First-principles data

At the an estimate of Ce³⁺'s light (r2SCAN+U ΔSCF and a learned potential's force constants) level, La$_2$B$_8$O$_{15}$ (space group P2/c) shows an estimated Ce³⁺ Stokes shift of 0.66 eV and an estimated spectral width of each of the two luminescence bands of trivalent cerium at 300 K of 325 meV. According to r²SCAN, Sr$_2$Rh$_2$Cu$_3$ (space group C2/m) has an Im ε$_{inter}$ at ħω = 0.5 eV of 39, an Im ε$_{inter}$ at ħω = 0.75 eV of 34, an Im ε$_{inter}$ at ħω = 1 eV of 33, an Im ε$_{inter}$ at ħω = 1.25 eV of 29, an Im ε$_{inter}$ at ħω = 1.5 eV of 22 and an Im ε$_{inter}$ at ħω = 2 eV of 14. According to r²SCAN, Si$_3$O$_6$Br (space group C2/m) has a mean atomic volume of 19.8 Å^3/atom. At the r²SCAN level, InSi$_{23}$ (space group Pm-3n) shows a ⟨q$_{Bader}$⟩(In) of 0.54 e and a ⟨q$_{Bader}$⟩(Si) of -0.02 e. At the r²SCAN level, Nb$_6$IrAu (space group Pm-3) shows an avg. Bader vol. (Nb) of 15.4 Å^3, an avg. Bader vol. (Ir) of 23.7 Å^3 and an avg. Bader vol. (Au) of 22.7 Å^3. At the GGA-PBEsol level, Ti$_2$ZnGa (space group P4/mmm) (+3.6% (001) biaxial strain, out-of-plane dimension fixed) (remark: doubtful) shows a Fermi-surface average of v$_F$ of 2.331 10⁵ m/s. At the HSE level, In$_2$SnTeO$_8$ (space group Cmmm) shows a calculated E$_g$^dir of 2.45 eV, a bandgap calculated with spin–orbit coupling (SOC) of 2.45 eV and a calculated lowest direct energy gap with spin–orbit effects of 2.45 eV. According to BLYP, SrAu$_4$Ag (space group F-43m) has an E$_f$ of -0.50 eV atom⁻¹. At the r2SCAN+U level, Ag$_3$NpF$_8$ (space group I4/mmm) shows an unsigned on-site spin magnetic moment (Ag, w/ SOC) of 0.18 Bohr magnetons, an unsigned on-site spin magnetic moment (Np, w/ SOC) of 2.36 Bohr magnetons and a total spin magnetization with SOC of 1.95 μB per formula unit. At the r²SCAN level, CsAgPdSe$_2$ (space group Imm2) (remark: doubtful: the gap is so narrow that the bands may be inverted) shows a hole effective mass m$_h$* harmonically averaged over directions of 0.723 m₀. According to LDA, NaZn$_2$GaO$_4$ (space group I-42m) has a mean atomic volume of 11.8 Å^3/atom. At the r2SCAN shifted to the HSE06 gap level, CaAg$_2$F$_8$ (space group P4/mcc) shows a refractive index perpendicular to the c axis at 589 nm of 1.67 and an index of refraction for c-polarized light (589 nm) of 1.84. At the r2SCAN+U level, SrV$_2$O(PO$_4$)$_2$ (space group Pnma) shows a magnetization M of 0.29 μ_B/atom. At the PET-OMAD-S (machine-learned potential) level, ScAgZrS4 (space group Imma) shows a K$_0$ of 77 GPa. At the r2SCAN+rVV10 level, Ba9Bi3N2 (space group P-3m1) shows an avg. Bader vol. (Ba) of 31.3 Å^3, an avg. Bader vol. (Bi) of 59.5 Å^3 and an avg. Bader vol. (N) of 18.2 Å^3. At the HISS level, AuPd$_2$Zn (space group P4/mmm) (remark: doubtful: it relaxed to a cell whose proportions differ from the given one's by over 8%; without LO-TO splitting) shows a highest phonon wavenumber at q = 0 (without LO–TO splitting) of 208 cm⁻¹. At the r2SCAN + SOC level, Co$_2$FeSe$_4$ (space group C2/m) shows a magnetocrystalline anisotropy constant of 0.19 MJ/m³ and an anisotropy energy E$_{ani}$ of 0.15 meV per magnetic atom. At the r2SCAN+rVV10 level, Sr₂ZnGeS₅ (space group P2₁/c) shows an E$_f$ of -1.49 eV atom⁻¹. At the r2SCAN+rVV10 level, HfAlO$_x$N$_y$ glass (Hf:Al = 51:49, O:N = 66:34) (remark: a learned potential made the glass; this method failed its lab check; its conductivities tend to be low) shows a κ$_{AF}$(100 K) of 0.349 W/(m K), a κ$_{AF}$(150 K) of 0.508 W/(m K), a κ$_{AF}$(200 K) of 0.640 W/(m K), a κ$_{AF}$(250 K) of 0.742 W/(m K), a κ$_{AF}$(400 K) of 0.919 W/(m K) and a κ$_{AF}$(500 K) of 0.977 W/(m K). At the r²SCAN level, MgHg3Te4 (space group P-43m) shows a calculated band gap E$_g$ of 0.34 eV. At the HSE level, a Ti-on-Hf antisite defect in Hf$_3$TiO$_8$ (space group I-42m) (Wyckoff position 4d (0, 0.5, 0.25)) shows a (2+/3+) defect level above the top of the valence band of 0.70 eV, a (2+/3+) defect level below the bottom of the conduction band of 4.46 eV, a (0/2+) defect level above the top of the valence band of 0.97 eV, a (0/2+) defect level below the bottom of the conduction band of 4.18 eV, a (-/0) defect level above the top of the valence band of 3.89 eV and a (-/0) defect level below the bottom of the conduction band of 1.27 eV. At the r2SCAN with HSE06's shift level, HfSiAlO$_x$N$_y$ glass (Hf:Si:Al = 40:36:24, O:N = 55:45) (remark: a learned potential made the glass) shows a calculated optical gap E$_{opt}$ from Tauc extrapolation of 3.961 eV and a refractive index n at λ = 633 nm of 2.084. At the r²SCAN level, Sc$_6$MoO$_{12}$ (space group R-3) shows a r2SCAN Boltzmann-transport lattice thermal conductivity κ$_l$ along the best-conducting direction at 300 K of 6.18 W/(m K). According to HSE, CaScH$_5$ (space group C2/c) has a calculated E$_g$^dir of 3.13 eV and a bandgap calculated with spin–orbit coupling (SOC) of 2.13 eV. At the Boltzmann equation in r2SCAN, with Si's mass set to 92.9 level, Nb$_3$SiN (space group Cmcm) (temperature: 300, grain: 20, mass of: Si, mass: 92.9) shows an average phonon linewidth-to-frequency ratio at 300 K from the r2SCAN Boltzmann transport equation with the mass of one element modified of 0.41 %, an off-diagonal share of the phonon thermal conductivity at 300 K from r2SCAN Boltzmann transport with one atomic species assigned a different mass of 0.59 %, a four-phonon contribution to the total scattering rate of heat-carrying phonons at 300 K with one element's mass modified (BTE, r2SCAN) of 4.7 % and a phonon MFP at 50% κ$_L$ accumulation at 300 K from the r2SCAN BTE with the atomic mass of one element modified of 39.0 nm. According to r²SCAN, CaZn$_3$Al$_2$ (space group P6$_3$/mmc) has a magnetization M of 0.00 μ_B/atom. At the r²SCAN level, CaRuAsF (space group P4/nmm) shows an a-axis plasma energy of 3.3 eV and an ω$_p$ (E ∥ c) of 0.16 eV. At the r²SCAN level, Y$_5$Ga$_2$Sn$_2$ (space group Cmce) shows a D(E$_F$) with spin-orbit interaction of 0.49 per eV per atom. According to HSE, CsMoP$_2$O$_7$ (space group P2$_1$/c) has a calculated E$_g$^dir of 4.11 eV. At the r2SCAN+U level, FeIrO$_4$ (space group P2/c) shows a magnetization M of 0.52 μ_B/atom. At the r2SCAN+rVV10 level, La$_3$ZnGaSe$_7$ (space group P6$_3$) shows an E$_f$ of -1.77 eV atom⁻¹. At the r2SCAN+U shifted to the HSE06 gap level, Mn$_3$Cr(PO$_4$)$_6$ (space group R3) shows a calculated offset of the absorption onset above the band gap of 0.01 eV, an optical absorption edge at 10 μm⁻¹ (direct transitions only) of 1.14 eV, an α$_{dir}$(589 nm) of 13 per μm and a limiting efficiency of a 0.5-micrometre-thick solar cell based on the direct absorption spectrum of 31.6 %.